Y(SeO3)F [P21/c] was studied in r²SCAN, where its energy offset between the first and second valence bands equals 0.00 eV.

La6ZnN2 [I4/mmm] was studied in r2SCAN+rVV10, where its reflectivity at 450 nm equals 49 %, its reflectivity at 550 nm equals 60 %, its reflectivity at 633 nm equals 67 % and its reflectivity at 650 nm equals 68 %.

Within r²SCAN, Rb2TiBrCl5 [I4mm] is found to have a Θ_D (elastic) of 174.8 K.

Within r2SCAN with HSE06 band edges, an As interstitial defect in α-Si3N4 [P31c] (remark: further charges may be stable) is found to have a ZPL (e⁻ capture at q = +1) of 3.40 eV, a relaxation energy E_rel (electron capture, initial charge +1) of 1.37 eV, a mean phonon energy of the q → q − 1 electron-capture transition with q = +1 of 63 meV, a lower-bound estimate of the Huang–Rhys parameter S for electron trapping in charge state +1 of 21.8, a classical electron capture barrier ΔE_b (initial charge +1) of 0.75 eV and a PL peak position for radiative electron capture by the +1 charge state of 2.03 eV.

BaBe4O5 [C2] was studied in r²SCAN, where its formation enthalpy equals -2.92 eV atom⁻¹.

Ga2Se2S3 [C2/m] was studied in HSE06+D3(BJ), where its harmonic average of the effective mass of holes over crystal directions equals 0.315 m_0, its Hill shear modulus equals 18.92 GPa, its Young's modulus (Voigt–Reuss–Hill average) equals 46.47 GPa, its frequency of the highest optical mode at Γ in the computed cell equals 373.9 1/cm and its Poisson's ratio ν_H in the Hill approximation equals 0.228.

Within r²SCAN, Cs2UO2F4 [C2/m] is found to have a conduction-band density-of-states effective mass of 36 m_0, a conduction-band effective DOS at 300 K of 5.4e+21 per cm³, an energy separation to the next conduction band of 0.32 eV, a valence-band hole effective mass of 18 m_0, a m*_DOS,h of 13 m_0 and an effective valence band density of states (300 K) of 1.2e+21 per cm³.

Neutral antisite Si on the Ge sublattice (site 6 of 7) in ordered Ge0.875Si0.125 [Pm] (32-atom cell) was studied in HSE06, where its computed largest energy gap near the Fermi level equals 0.575 eV and its computed E_LUMO − E_HOMO equals 0.575 eV.

Rb2Na2ZrTe4 [C222] was studied in r2SCAN+rVV10, where its mean atomic volume equals 40.9 Å^3/atom.

Within r²SCAN, NiAuAg2 [R3m] is found to have a min. optical phonon freq. at Γ (imag. as negative) of 49.20 1/cm.

Within r²SCAN, MnFeAl [P63/mmc] is found to have a density ρ of 5.71 g/cc, a formation energy with respect to competing phases of 68 meV atom⁻¹, an atomisation energy per atom of 3.99 eV atom⁻¹ and a density of states at the Fermi level of 0.27 per eV per atom.

a Ga2AsP (100) [zincblende (110)]/GaAs (110) stack was studied in r2SCAN+rVV10 with HSE06 band edges, where its valence-band edge of Ga2AsP above that of GaAs equals -0.223 eV and its conduction-band edge of Ga2AsP above that of GaAs equals 0.231 eV.